[r2SCAN] orthorhombic NiCoLa2 (space group #38) (remark: metallic, and in good metals electrons carry most of the heat): Pugh's ductility index (B/G) = 2.61, longitudinal sound velocity = 3.00 km s⁻¹, vt = 1.51 km s⁻¹, mean sound speed = 1.70 km s⁻¹, characteristic Debye temperature Θ = 175 K, amorphous limit of the lattice thermal conductivity = 0.40 W/m-K
[r2SCAN] monoclinic V3PtO9 (space group #15): minimum V–O interatomic distance = 1.68 Å, minimum Pt–O interatomic distance = 1.99 Å